{"compound": "ZnGaAlF6", "space_group": "P312", "method": "r²SCAN", "cell volume V (Z = 1) [Å³]": 128.9, "volume per atom [Å³]": 14.32}
{"compound": "Al6FeHfOs2Ti2", "space_group": "Imm2", "method": "AM05", "unit-cell volume (24 atoms) [Å³]": 342.5}
{"compound": "CaGe2O5", "space_group": "P-1", "method": "PBEsol", "volume of the unit cell [Å³]": 182.0, "number of atoms in the cell": 16, "volume per atom [Å³]": 11.37}
{"compound": "CdY", "space_group": "Pm-3m", "method": "r²SCAN", "unit cell volume (2 atoms) [Å³]": 52.25}